Computed values

According to r2SCAN, InS [I4/mmm] has an energy above hull of 44 meV/atom, a cohesive energy of 3.34 eV/atom and a density of 5.46 g/cm³. Experiment gives InS (Pnnm) a density of 5.18 g/cm³.
At the r2SCAN with HSE06 band edges level, a Li interstitial (Liᵢ) in lithiowodginite (LiTa₃O₈) (remark: further charges may be stable) shows a transition level above valence band (+1/0) of 4.57 eV and a transition level below conduction band (+1/0) of 0.37 eV.
According to r2SCAN, monoclinic Ga₂S₃ (-1.2% biaxial strain parallel to (001)) has a lowest optical phonon at the zone centre (negative if imaginary) of 73.64 cm⁻¹, a mean electronic relative permittivity of 5.547 and a long-wavelength refractive index (mean over directions) of 2.355. Experimentally, unstrained Ga2S3 (γ, F-43m) has an electronic permittivity of 5.8 (298 K, infrared reflectivity).
According to SCAN+rVV10, Lu₂InSi₂ [Immm] (remark: doubtful: it includes the strain energy of another functional's geometry) has an energy of formation of -0.6 eV/atom.